Simulation summary

cubic CrIr2Ge (space group #225) by WC → unit cell volume (Z = 4) 223.1 Å³
K3Se3Cl (space group Amm2) by r2SCAN+rVV10 → unit-cell volume (14 atoms) 438.1 Å³, volume per atom 31.29 Å³
Fe2MnSi (space group Fm-3m) by revPBE+D3 → conventional cell volume 168.3 Å³, number of atoms in the cell 16
monoclinic SrWMoO7 (space group #14) by r2SCAN → unit-cell volume 630.4 Å³, number of formula units Z 4, volume per atom 15.76 Å³
trigonal Co6NiTa2Si2 (space group #156) by HSE06 → volume of the conventional unit cell (Z = 1) 129.8 Å³, volume per atom 11.80 Å³
Hg3Zn2Se2Te3 (space group Imm2) by Stillinger-Weber (force field) → volume of the conventional unit cell 578.8 Å³, number of formula units Z 2
orthorhombic Ag3LiS2 (space group #72) by PET-OMat-S (machine-learned potential) → volume of the conventional unit cell (Z = 4) 530.0 Å³
tetragonal La3Zn2Ge (space group #123) by PBEsol → unit cell volume (Z = 1) 150.8 Å³, volume per atom 25.13 Å³
A15 Ti3Ir by SCAN → unit cell volume 123.4 Å³, number of formula units Z 2
YScSb (space group P4/nmm) by r2SCAN → volume of the unit cell 153.8 Å³, number of atoms in the cell 6, volume per atom 25.63 Å³
Hf4SbC2As (space group P-6m2) by PBEsol → unit cell volume (Z = 1) 129.3 Å³
orthorhombic Sc6Ni2PdZn3 (space group #65) by PBEsol → unit-cell volume (24 atoms) 407.3 Å³